First-principles data

Be2SiSe4 (I-42m), bands: hse06, direction: fastest, kelvin: 300, field: 100, length: 50 by ensemble Monte Carlo (on r2SCAN's valleys corrected by HSE06) → electron drift mobility in the field direction from Monte Carlo simulation 180 cm²/(V s)